Calculated properties

Formula & Symmetry & Theory & Result \\
\hline
WCo3PtNi3 & P-4m2 & EAM (force field) & unit cell volume (Z = 1) 94.51 Å³ \\
W2FeB2 & Immm & MACE-MPA-0 (machine-learned potential) & unit cell volume (10 atoms) 104.5 Å³; volume per atom 10.45 Å³ \\
PtRh$_3$ & Cmmm & PET-OMAD-S (machine-learned potential) & volume of the conventional unit cell 110.7 Å³; number of atoms in the cell 8 \\
SrPtSn3 & Fmm2 & SevenNet-l3i5 (machine-learned potential) & cell volume V (20 atoms) 542.7 Å³; volume per atom 27.13 Å³ \\